First-principles data

Q: What does DFT (r2SCAN) give for Y2NbNi9 (P4/mmm)?
A: The calculated bandgap energy is 0.00 eV.

Task: estimate the HISS result for Ra2SrCaBr8 (C2/m) ([010] axis strained uniaxially by +1%).
Answer: calculated bandgap energy 5.61 eV

Task: estimate the DFT (r2SCAN) result for Ti (Fm-3m).
Answer: calculated bandgap energy 0.00 eV
Experimentally, Ti (P63/mmc) has a band gap of 0 eV (a metal, no gap).

Q: What does hybrid DFT (HSE06) give for CdPb2HgSTe3 (Pm)?
A: The calculated bandgap energy is 1.34 eV.

Task: estimate the hybrid DFT (HSE06) result for AgLaY (Cmcm) (lattice parameters set to MgLaY values).
Answer: calculated bandgap energy 0.00 eV

Q: What does r2SCAN+rVV10 give for K2HgThI6 (R3)?
A: The calculated bandgap energy is 3.04 eV.

Task: estimate the hybrid DFT (HSE06) result for (NO2)OsF6 (Cmmm).
Answer: calculated bandgap energy 3.60 eV

Task: estimate the hybrid DFT (HSE06) result for Sr2PdCuN (P4/mmm) (remark: doubtful).
Answer: calculated bandgap energy 0.42 eV

Task: estimate the vdW-DF-C09 result for LaBN2 (R-3m) (under biaxial strain of -2.25% in the (10-10) plane).
Answer: calculated bandgap energy 2.62 eV

Task: estimate the PBEsol+DMFT result for PtPd2Tl (P4/mmm).
Answer: calculated bandgap energy 0.00 eV

Task: estimate the DFT-PBEsol result for Pd7Te (Fm-3m).
Answer: calculated bandgap energy 0.00 eV

Q: What does DFT-PBEsol give for HfWO4 (I41md) (lattice parameters set to IrWO4 values)?
A: The calculated bandgap energy is 0.00 eV.

Task: estimate the hybrid DFT (HSE06) result for TlYTe2 (R-3m).
Answer: calculated bandgap energy 1.15 eV

Task: estimate the DFT (r2SCAN) result for Cr5Mn6Al (Cmmm).
Answer: calculated bandgap energy 0.00 eV

Q: What does hybrid DFT (HSE06) give for Rb2LiLaCl6 (Fm-3m)?
A: The calculated bandgap energy is 6.38 eV.

Task: estimate the hybrid DFT (HSE06) result for AgPd(IO3)3 (P-1).
Answer: calculated bandgap energy 3.31 eV

Task: estimate the hybrid DFT (HSE06) result for CsIn2PuBr6 (P1).
Answer: calculated bandgap energy 2.73 eV

Q: What does r2SCAN+rVV10 give for InIrBr6 (C2)?
A: The calculated bandgap energy is 2.13 eV.

Q: What does hybrid DFT (HSE06) give for the (100) surface of Fr2HgF2Cl2 (I4/mmm) (12.4 Å film)?
A: The calculated bandgap energy is 3.54 eV.

Q: What does hybrid DFT (HSE06) give for MgNiGeO4 (Imma)?
A: The calculated bandgap energy is 4.17 eV.

Q: What does DFT (r2SCAN) give for Rb5Co2O4 (P-1)?
A: The calculated bandgap energy is 0.80 eV.

Task: estimate the hybrid DFT (HSE06) result for Ga2O3 (P63/mmc).
Answer: calculated bandgap energy 3.94 eV
Measurements on Ga2O3 (β, monoclinic) find a band gap of 4.8 eV (approximate).

Task: estimate the vdW-DF3-opt2 result for the CaRu2GeAs (100) surface (I4mm) (6.3 Å thick film).
Answer: calculated bandgap energy 0.00 eV

Q: What does HISS give for BaSrCa2P2O (I4mm) (uniaxial strain ∥ [001]: +1%, transverse dimensions constant)?
A: The calculated bandgap energy is 1.80 eV.